intermetallic PdAu$_2$Sn$_2$ in C2/c
functional: DFT-r2SCAN
states at the Fermi level per eV per atom of its element (Pd 4d): 0.19
states at the Fermi level per eV per atom of its element (Au 5d): 0.082
states at the Fermi level per eV per atom of its element (Sn 5s): 0.078
states at the Fermi level per eV per atom of its element (Sn 5p): 0.38

Ti2Nb4Mo3 in P-3m1
functional: DFT-r2SCAN
states at the Fermi level per eV per atom of its element (Ti 3d): 1.68
states at the Fermi level per eV per atom of its element (Nb 4d): 1.03
states at the Fermi level per eV per atom of its element (Mo 4d): 0.63

cobalt iron rhodium sulfide (CoFeRhS$_4$) in P4$_1$22
functional: DFT-r2SCAN
states at the Fermi level per eV per atom of its element (Co 3d): 0.19
states at the Fermi level per eV per atom of its element (Fe 3d): 0.20
states at the Fermi level per eV per atom of its element (Rh 4d): 0.086
states at the Fermi level per eV per atom of its element (S 3p): 0.066

Sc$_8$PTe$_3$S$_3$ in R$\bar{3}$m
functional: DFT-r2SCAN
states at the Fermi level per eV per atom of its element (Sc 3d): 0.61
states at the Fermi level per eV per atom of its element (P 3p): 0.025
states at the Fermi level per eV per atom of its element (Te 5s): 0.004
states at the Fermi level per eV per atom of its element (Te 5p): 0.057
states at the Fermi level per eV per atom of its element (S 3p): 0.028

intermetallic La$_4$Pt$_2$Au$_5$ in P2/m
functional: DFT-r2SCAN
states at the Fermi level per eV per atom of its element (La 5d): 1.00
states at the Fermi level per eV per atom of its element (La 4f): 0.11
states at the Fermi level per eV per atom of its element (Pt 5d): 0.17
states at the Fermi level per eV per atom of its element (Au 5d): 0.059

barium palladium gallium germanide (Ba$_2$Pd$_3$Ga$_4$Ge) in P$\bar{4}$m2
functional: DFT-r2SCAN
states at the Fermi level per eV per atom of its element (Ba 5d): 0.56
states at the Fermi level per eV per atom of its element (Pd 4d): 0.22
states at the Fermi level per eV per atom of its element (Ga 4s): 0.066
states at the Fermi level per eV per atom of its element (Ga 4p): 0.60
states at the Fermi level per eV per atom of its element (Ge 4s): 0.074
states at the Fermi level per eV per atom of its element (Ge 4p): 0.25

intermetallic Sc$_4$IrPd$_2$ in R$\bar{3}$m
functional: DFT-r2SCAN
states at the Fermi level per eV per atom of its element (Sc 3d): 0.36
states at the Fermi level per eV per atom of its element (Ir 5d): 0.071
states at the Fermi level per eV per atom of its element (Pd 4d): 0.072

LaRhPdGa2 in I-4m2
functional: DFT-r2SCAN
states at the Fermi level per eV per atom of its element (La 5d): 1.01
states at the Fermi level per eV per atom of its element (La 4f): 0.094
states at the Fermi level per eV per atom of its element (Rh 4d): 0.42
states at the Fermi level per eV per atom of its element (Pd 4d): 0.18
states at the Fermi level per eV per atom of its element (Ga 4s): 0.041
states at the Fermi level per eV per atom of its element (Ga 4p): 0.49

Mg2Ir5AlSi2 in P4/mbm
functional: DFT-r2SCAN
states at the Fermi level per eV per atom of its element (Ir 5d): 0.38
states at the Fermi level per eV per atom of its element (Al 3p): 0.19
states at the Fermi level per eV per atom of its element (Si 3p): 0.11

intermetallic Ag$_2$Zn$_6$Al in C2/c
functional: DFT-r2SCAN
states at the Fermi level per eV per atom of its element (Ag 4d): 0.031
states at the Fermi level per eV per atom of its element (Zn 3d): 0.005
states at the Fermi level per eV per atom of its element (Al 3p): 0.18

lanthanum rhodium iridium silicide (La$_2$RhIr$_3$Si$_4$) in P$\bar{4}$m2
functional: DFT-r2SCAN
states at the Fermi level per eV per atom of its element (La 5d): 0.60
states at the Fermi level per eV per atom of its element (La 4f): 0.092
states at the Fermi level per eV per atom of its element (Rh 4d): 0.28
states at the Fermi level per eV per atom of its element (Ir 5d): 0.26
states at the Fermi level per eV per atom of its element (Si 3p): 0.19

Y4N3S in R-3m
functional: DFT-r2SCAN
states at the Fermi level per eV per atom of its element (Y 4d): 0.28
states at the Fermi level per eV per atom of its element (N 2p): 0.053
states at the Fermi level per eV per atom of its element (S 3p): 0.032

ScPt3Al2 in P63/mmc
functional: DFT-r2SCAN
states at the Fermi level per eV per atom of its element (Sc 3d): 0.44
states at the Fermi level per eV per atom of its element (Pt 5d): 0.11
states at the Fermi level per eV per atom of its element (Al 3p): 0.18

strontium platinum bismuth antimonide (Sr$_2$Pt$_4$Bi$_3$Sb) in P$\bar{4}$m2
functional: r²SCAN+rVV10
states at the Fermi level per eV per atom of its element (Sr 4d): 0.40
states at the Fermi level per eV per atom of its element (Pt 5d): 0.34
states at the Fermi level per eV per atom of its element (Bi 6s): 0.045
states at the Fermi level per eV per atom of its element (Bi 6p): 0.50
states at the Fermi level per eV per atom of its element (Sb 5s): 0.11
states at the Fermi level per eV per atom of its element (Sb 5p): 0.33

Rb2U2NpS6 in C2/m
functional: r²SCAN+rVV10
states at the Fermi level per eV per atom of its element (U 6d): 0.057
states at the Fermi level per eV per atom of its element (U 5f): 0.59
states at the Fermi level per eV per atom of its element (Np 6d): 0.069
states at the Fermi level per eV per atom of its element (Np 5f): 0.041
states at the Fermi level per eV per atom of its element (S 3p): 0.019

BaSrCuGeSi$_2$ in Fmmm
functional: DFT-r2SCAN
states at the Fermi level per eV per atom of its element (Ba 5d): 0.29
states at the Fermi level per eV per atom of its element (Sr 4d): 0.15
states at the Fermi level per eV per atom of its element (Cu 3d): 0.026
states at the Fermi level per eV per atom of its element (Ge 4s): 0.008
states at the Fermi level per eV per atom of its element (Ge 4p): 0.13
states at the Fermi level per eV per atom of its element (Si 3p): 0.14